First-principles data

tetragonal LaOsGe<sub>3</sub> (space group I4mm) / vdW-DF3-opt1 / cell volume 199.1 Å³ / number of formula units Z 2
trigonal Cd<sub>3</sub>Zn<sub>5</sub>S<sub>4</sub>Se<sub>4</sub> (space group P3m1) / PBEsol / volume of the unit cell 364.0 Å³ / number of formula units Z 1
rhombohedral Al<sub>2</sub>PAs (space group R3m) / GFN1-xTB (tight binding) / conventional cell volume (hexagonal axes) 516.0 Å³ / number of formula units Z 6 / volume per atom 21.50 Å³
monoclinic CoU<sub>2</sub>S<sub>5</sub> (space group C2/c) / r2SCAN / cell volume V 631.7 Å³ / number of atoms in the cell 32
rhombohedral Mg<sub>5</sub>Se<sub>4</sub>Te (space group R3m) / PBEsol / unit cell volume (hexagonal axes) 824.7 Å³ / number of formula units Z 3
2H-tin(IV) sulfide (space group P-3m1) / rev-vdW-DF2 / volume of the unit cell 69.02 Å³ / number of atoms in the cell 3 / volume per atom 23.01 Å³
orthorhombic strontium samarium aluminum oxide SrSmAl3O7 (space group Cmm2) / r2SCAN / unit cell volume 631.2 Å³ / number of atoms in the cell 48 / volume per atom 13.15 Å³
tetragonal Nb<sub>2</sub>MoGe<sub>2</sub> (space group P4/mbm) / HSE06 / conventional cell volume 160.1 Å³ / number of formula units Z 2
In2Al5P3Sb4 (space group R3m) / SevenNet-0 (machine-learned potential) / unit cell volume (hexagonal axes) 1157 Å³ / number of atoms in the cell 42
ErRh2Ge2 (space group I4/mmm) / r2SCAN / unit cell volume (10 atoms) 171.5 Å³ / volume per atom 17.15 Å³
cubic YPa<sub>3</sub>N<sub>6</sub> (space group Ia-3) / r2SCAN / volume of the conventional unit cell (80 atoms) 1270 Å³ / volume per atom 15.87 Å³
trigonal Rb<sub>3</sub>TlOs<sub>2</sub>O<sub>8</sub> (space group P-3m1) / r2SCAN / conventional cell volume 282.7 Å³ / number of atoms in the cell 14
monoclinic PrSeS (space group P2<sub>1</sub>/c) / r2SCAN / unit-cell volume 292.1 Å³ / number of atoms in the cell 12 / volume per atom 24.34 Å³
trigonal LiAsTeO<sub>6</sub> (space group P312) / r2SCAN / conventional cell volume 100.6 Å³ / number of formula units Z 1
orthorhombic SrSi<sub>2</sub>O<sub>5</sub> (space group Cmce) / r2SCAN / cell volume V 656.0 Å³ / number of atoms in the cell 64
rhombohedral Li<sub>2</sub>TaNbO<sub>6</sub> (space group R3) / PET-MAD-S 1.6 (machine-learned potential) / cell volume V (hexagonal axes) 315.2 Å³ / number of formula units Z 3
orthorhombic ordered Sc<sub>1.5</sub>In<sub>0.5</sub>TiZnN (space group Fmmm) / r2SCAN / unit-cell volume (40 atoms) 643.6 Å³
orthorhombic CaMg<sub>3</sub>F<sub>8</sub> (space group Immm) / PBE0 / unit cell volume (Z = 2) 292.8 Å³ / volume per atom 12.20 Å³
tetragonal Lu<sub>4</sub>BiSbS<sub>4</sub> (space group P4/mmm) / PBEsol / conventional cell volume (Z = 1) 247.0 Å³
Sn6Se2Te3S (space group C2) / PBEsol / volume of the conventional unit cell 677.3 Å³ / number of formula units Z 2
orthorhombic TiCu<sub>6</sub>Al (space group Pmm2) / LDA / volume of the conventional unit cell 95.08 Å³ / number of atoms in the cell 8
R8 germanium / PET-OMat-S (machine-learned potential) / unit cell volume (hexagonal axes) 520.1 Å³ / number of atoms in the cell 24
orthorhombic TbRhH<sub>3</sub> (space group Cmcm) / r2SCAN / unit cell volume (Z = 4) 201.8 Å³
orthorhombic Mg4SSeTe2 (space group Imm2) / PET-OMAD-S (machine-learned potential) / volume of the unit cell 718.2 Å³ / number of formula units Z 4